Calculated properties

[r²SCAN+D4] rhombohedral CaMgAsCl (space group R-3m): volume of the unit cell (hexagonal axes) = 588.3 Å³, number of atoms in the cell = 24
[SevenNet-0 (machine-learned potential)] cubic Zr3CrN4 (space group Pm-3m): unit cell volume = 93.05 Å³, number of atoms in the cell = 8
[DFT-PBEsol] rhombohedral Y2Zn17 (space group R-3m): unit cell volume (hexagonal axes) = 864.7 Å³, number of atoms in the cell = 57, volume per atom = 15.17 Å³
[CHGNet 0.3.0 (machine-learned potential)] CuPt-ordered Ga2PAs: unit-cell volume (hexagonal axes) = 264.6 Å³, number of formula units Z = 3
[DFT-PBEsol] tetragonal FePbGe (space group P4/mbm): volume of the conventional unit cell = 209.2 Å³, number of formula units Z = 4, volume per atom = 17.44 Å³
[DFT-r2SCAN] tetragonal LaPt2SnP (space group P4/nmm): cell volume (Z = 2) = 204.7 Å³
[DFT-PBEsol] Ru6Zn2Si3Ge (space group I4mm): volume of the conventional unit cell (24 atoms) = 307.5 Å³, volume per atom = 12.81 Å³
[MACE-MPA-0 (machine-learned potential)] tetragonal KLiSeO4 (space group I-4m2): volume of the conventional unit cell (42 atoms) = 1022 Å³
[vdW-DF-cx] tetragonal CdIn2SiAs4 (space group I-42m): unit-cell volume (16 atoms) = 426.9 Å³
[DFT-HSE06] tetragonal Zr8NbMoGa6 (space group I-42m): cell volume V (32 atoms) = 606.6 Å³
[DFT-PBEsol] Ga4AlSbAs4 (space group R3m): unit cell volume (hexagonal axes) = 715.9 Å³, number of formula units Z = 3, volume per atom = 23.86 Å³
[DFT-r2SCAN] TiTa2AlC2 (space group P63/mmc): unit cell volume = 154.7 Å³, number of atoms in the cell = 12
[DFT-PBEsol] HfSnSi2O8 (space group I-4m2): cell volume V (Z = 2) = 257.3 Å³
[DFT-HSE06] tetragonal KLi2F3 (space group I4/mmm): cell volume = 139.6 Å³, number of formula units Z = 2
[DFT-PBEsol] tetragonal TaWGe2 (space group P4/mmm): cell volume (Z = 1) = 68.44 Å³, volume per atom = 17.11 Å³
[DFT-r2SCAN] orthorhombic Ra4Sn4O11 (space group Amm2): unit cell volume (Z = 2) = 606.9 Å³